Simulation summary

harmonic phonons (r2SCAN+U, with PBEsol+U's Born charges) gives ULi₃F₆ (Cmcm, orthorhombic) a lowest optical phonon frequency at Γ from r2SCAN+U (negative if imaginary) of 51 1/cm, a max. phonon frequency at q = 0 (r2SCAN+U, without NAC) of 632 1/cm, a lowest phonon frequency at cell-doubling wave vectors (r2SCAN+U, negative if imaginary) of 17 1/cm, a r2SCAN+U most negative phonon frequency (0 if no imaginary modes) of 0 1/cm, a highest r2SCAN+U phonon frequency of 646 1/cm and a ⟨ω_ph⟩ (r2SCAN+U) of 288 1/cm.